{"formula": "Li2MgI4", "sg": "P-42m", "xc": "PET-OMAD-S (machine-learned potential)", "conventional cell volume (7 atoms) [Å³]": 245.9, "volume per atom [Å³]": 35.12}
{"formula": "Ga2Al2P3As", "sg": "P3m1", "xc": "DFT-r2SCAN", "conventional cell volume [Å³]": 167.9, "number of formula units Z": 1}
{"formula": "B5 Si1 Ti3", "sg": "Cmcm", "xc": "DFT-r2SCAN", "cell volume [Å³]": 336.6, "number of formula units Z": 4}
{"formula": "B19 MoIr", "sg": "Pmma", "xc": "DFT-PBEsol", "unit-cell volume (4 atoms) [Å³]": 58.07}
{"formula": "Hf1 La2 Li2 Pt4 Zr1", "sg": "C222", "xc": "HSEsol+SOC", "cell volume V [Å³]": 406.9, "number of formula units Z": 2}
{"formula": "Ga1 Ru1 V1", "sg": "I4mm", "xc": "DFT-r2SCAN", "conventional cell volume [Å³]": 81.03, "number of atoms in the cell": 6}
{"formula": "C15 LaRh2", "sg": "Fd-3m", "xc": "DFT-r2SCAN", "unit cell volume (Z = 8) [Å³]": 447.8}
{"formula": "C3H3N7O3", "sg": "P-1", "xc": "rVV10", "unit cell volume [Å³]": 342.5, "number of formula units Z": 2}
{"formula": "F6 La1 Y1", "sg": "P-6", "xc": "DFT-r2SCAN", "unit-cell volume [Å³]": 119.3, "number of formula units Z": 1}
{"formula": "Cs2 O11 Ta4", "sg": "P-3m1", "xc": "DFT-r2SCAN", "unit cell volume (17 atoms) [Å³]": 251.8, "volume per atom [Å³]": 14.81}
{"formula": "Hf2NiAl", "sg": "Pmm2", "xc": "DFT-r2SCAN", "unit cell volume [Å³]": 69.64, "number of atoms in the cell": 4, "volume per atom [Å³]": 17.41}
{"formula": "Mg6Te5Se", "sg": "C2/m", "xc": "DFT-PBEsol", "unit-cell volume [Å³]": 595.6, "number of atoms in the cell": 24}
{"formula": "Hf1 O6 Sn1 Sr1 Zr1", "sg": "R3m", "xc": "MACE-MPA-0 (machine-learned potential)", "conventional cell volume (hexagonal axes) [Å³]": 447.0, "number of atoms in the cell": 30}
{"formula": "Ag4 Mg2 Sr1", "sg": "I4/mmm", "xc": "PET-OMAD-S (machine-learned potential)", "volume of the unit cell [Å³]": 288.5, "number of atoms in the cell": 14}
{"formula": "Li2 P2 Zr1", "sg": "P-3m1", "xc": "DFT-r2SCAN", "volume of the conventional unit cell (Z = 1) [Å³]": 85.40}
{"formula": "Sr8CrRh3O16", "sg": "I-42m", "xc": "DFT-r2SCAN", "volume of the conventional unit cell [Å³]": 753.2, "number of atoms in the cell": 56}
{"formula": "C2 Si1 V5", "sg": "Immm", "xc": "DFT-r2SCAN", "volume of the unit cell (Z = 2) [Å³]": 177.1, "volume per atom [Å³]": 11.07}
{"formula": "Al6 Gd2 Pt1 Si4", "sg": "R-3m", "xc": "DFT-r2SCAN", "unit cell volume (hexagonal axes, 39 atoms) [Å³]": 765.2, "volume per atom [Å³]": 19.62}
{"formula": "PbSiSb2", "sg": "R3m", "xc": "rVV10", "conventional cell volume (hexagonal axes, Z = 3) [Å³]": 435.9, "volume per atom [Å³]": 36.32}
{"formula": "Ca1 Sn2", "sg": "P-3m1", "xc": "HISS", "volume of the conventional unit cell (Z = 1) [Å³]": 91.59}
{"formula": "wolframite-type MnMoO4", "xc": "DFT-PBEsol", "volume of the conventional unit cell (12 atoms) [Å³]": 130.8}
{"formula": "O1 Zn1", "xc": "MACE-MPA-0 (machine-learned potential)", "unit-cell volume [Å³]": 49.66, "number of atoms in the cell": 4, "volume per atom [Å³]": 12.42}
{"formula": "Cd1 Mg1 Te2", "sg": "Pm", "xc": "r2SCAN+rVV10", "volume of the conventional unit cell [Å³]": 273.4, "number of atoms in the cell": 8, "volume per atom [Å³]": 34.18}
{"formula": "PbCdTe2", "sg": "P212121", "xc": "r2SCAN+rVV10", "unit cell volume [Å³]": 533.8, "number of formula units Z": 4}
{"formula": "Ni1 Ru1 Si4", "sg": "P4/mmm", "xc": "DFT-PBEsol", "volume of the conventional unit cell [Å³]": 83.21, "number of atoms in the cell": 6, "volume per atom [Å³]": 13.87}
{"formula": "N2 Nb1 Ta1", "sg": "P-6", "xc": "DFT-PBEsol", "unit cell volume [Å³]": 135.0, "number of formula units Z": 3}
{"formula": "Cu9 Rb2 S6", "sg": "P-3m1", "xc": "DFT-r2SCAN", "cell volume V [Å³]": 423.6, "number of atoms in the cell": 17}
{"formula": "Nb3WO8", "sg": "C2/m", "xc": "DFT-PBE", "volume of the conventional unit cell (24 atoms) [Å³]": 283.0}
{"formula": "Al1 In1 N4 Y2", "sg": "Cm", "xc": "DFT-PBE", "unit cell volume (16 atoms) [Å³]": 210.8}
{"formula": "RuPd", "sg": "P4/nmm", "xc": "DFT-r2SCAN", "volume of the unit cell [Å³]": 56.91, "number of formula units Z": 2}
{"formula": "YIrSn", "sg": "P-62m", "xc": "DFT-r2SCAN", "unit cell volume [Å³]": 190.0, "number of atoms in the cell": 9, "volume per atom [Å³]": 21.11}
{"formula": "C1 Ge3 Si3 Sn1", "sg": "Cm", "xc": "GFN1-xTB (tight binding)", "unit cell volume (16 atoms) [Å³]": 328.5, "volume per atom [Å³]": 20.53}